Computed values

crystal; space group; case; theory; constant-volume heat capacity at 298 K (r2SCAN, harmonic approximation) [J/(mol K)]
ordered Sr₀.₇₅Ca₀.₂₅O; Pm3̄m; -; r2SCAN, harmonic, at constant volume; 44.4
TaRuSb; F4̄3m; -; r2SCAN+rVV10, harmonic, at constant volume; 70.2
HfTa₂Te₆; C2/m; -; r2SCAN+rVV10, harmonic, at constant volume; 217.8
Ti₃Ir₂ZnO; Fd3̄m; element: Zn; r2SCAN, harmonic, at constant volume; 157.5